Computed values

filled skutterudite NdRu4Sb12 by DFT-r2SCAN → DOS(EF) 0.51 per eV per atom
monoclinic LiIn2PaTe4 [P2/m, #10] by DFT-HSE06 → calculated smallest valence-to-conduction band separation at the same k-point 0.76 eV, calculated energy gap including spin-orbit interaction 0.40 eV, calculated spin-orbit-corrected direct band-gap energy 0.77 eV
orthorhombic Ba2BiScO5 [Cmc2_1, #36] by DFT-HSE06 → optical dielectric constant 4.42, index of refraction 2.10, n_max − n_min 0.183, sub-bandgap reflectance 0.126, αe 19.4 Å³ per formula unit
orthorhombic VWRhPt [Pmmm, #47], +1.5% shear strain between [100] and [001] by DFT-HSE06 → near-Fermi-level density of states (DOS, window half-width ≈ 0.2 eV) 0.387 states/eV per atom, average electron speed at the Fermi level 7.352 10⁵ m/s, strain-induced change in total energy 1.843 meV atom⁻¹, shear stress τ 2.774 GPa
tetragonal Y3RuZn2 [P4/mmm, #123] by DFT-r2SCAN → Im ε_inter at ħω = 0.5 eV 23, Im ε_inter at ħω = 0.75 eV 17, Im ε_inter at ħω = 1 eV 21, Im ε_inter at ħω = 1.25 eV 16, Im ε_inter at ħω = 1.5 eV 14, Im ε_inter at ħω = 2 eV 20
tetragonal SrPt2Ge2 [I4/mmm, #139] by DFT-r2SCAN → color coordinate L* 78, color coordinate a* 5, CIELAB yellow-blue coordinate b* 17, CIELAB chroma 18
rhombohedral Al4AsBi3 [R3m, #160] by SevenNet-l3i5 (machine-learned potential) (remark: without LO-TO splitting) → ω_max(Γ) 275 cm^-1
tetragonal TiTa2Mn [P4/mmm, #123] by DFT-r2SCAN → mass per unit volume 12.22 g/cm³, average distance from each atom to its closest neighbor 2.693 angstrom, a 3.067 angstrom, c 6.715 angstrom, average distance from the Mn site to its 8 nearest neighbors 2.640 angstrom
Sn6AsSe3S2 [C2/m] by r²SCAN+rVV10 → magnitude of CQ(S) 1.25 MHz, highest nuclear quadrupole resonance frequency of sulfur 0.649 MHz
monoclinic Al2Ge2O7 [C2/c, #15], electrons by HSE06 + spin-orbit coupling → largest ratio of power factor to scattering time at 300 K 2.6 ×10¹⁰ W/(m K² s), largest ratio of power factor to scattering time at 600 K 7.3 ×10¹⁰ W/(m K² s), largest ratio of power factor to scattering time at 900 K 13 ×10¹⁰ W/(m K² s)
trigonal (NH4)2CrF5·6H2O [P-3c1, #165] by r²SCAN+U+rVV10 → hole eff. mass (c direction) 6.0 m0
cubic CrSbSe [P2_13, #198], at 300 K by DFT-r2SCAN → 100 × F_cubic/F_harmonic at classical thermal displacements 17, percent of heat-carrying phonon scattering due to four-phonon processes 4, tunnelling contribution as a percentage of thermal conductivity 1